Computed values

Compound & Space group & Functional & Layer net moment [μB per formula unit] & Layer thickness between outermost nuclei [Å] & Layer spacing in the crystal [Å] & Shortest contact between layers [Å] \\
\hline
BaSrIr & P21/m & r2SCAN+rVV10 & 0.39 & 5.50 & 8.77 & 4.62 \\